According to PBEsol, MnPdAuFe (I-4m2) has a density of 12.23 g/cm³, a mean distance to the nearest neighbour of 2.709 Å, a lattice constant a of 3.832 Å, a lattice constant c of 7.660 Å and a mean distance from the Au site to its 12 nearest neighbours of 2.709 Å. According to r2SCAN+U, WTiO4 (P2/m) has a density of 7.41 g/cm³ and an energy above competing phases of 13 meV/atom. At the r²SCAN level, YHf3N4 (P63/mmc) shows a density of 11.57 g/cm³, an energy above competing phases of 39 meV/atom, a cohesive energy of 7.25 eV/atom and a states at Fermi level of 0.28 per eV per atom. At the r2SCAN+rVV10 level, ZnCe2As4 (Cmm2) shows a density of 6.79 g/cm³, an energy above competing phases of 4 meV/atom, a cohesive energy of 4.30 eV/atom and a states at Fermi level of 0.71 per eV per atom.